{"formula": "Ni₂In₃ (0001) on an AgCl (111) substrate", "xc": "r2SCAN+rVV10", "shortest distance across [Å]": 2.55, "interface dipole [eV]": -0.96}